DFT results

Crystal, Symmetry, Case, Method, Computed bandgap energy [eV]
AlMn4Zr, F-43m, -, DFT-r2SCAN, 0.0
Al2COTi4, P-3m1, -, DFT-r2SCAN, 0.0
PbSnSe3, P4/mbm, -, DFT-PBEsol, 0.0
Se3SnSr2, P-3m1, -, DFT-HSE06, 1.9
InSnCl3, R3c, -, DFT-HSE06, 3.7
Rb2PdAuF6, Fm-3m, -, DFT-HSE06, 0.0
GeSi2Sn, P3m1, biaxially strained by -3% in the (10-10) plane, HSE12s, 0.0
CdCsF6Li, P312, -, PBEsol+D3(BJ), 0.0